Computed values

ScPt5Si [P4/mmm] by r2SCAN with the RPA's correction -> mean formation energy of a set of vacancies (RPA-corrected) 1.94 eV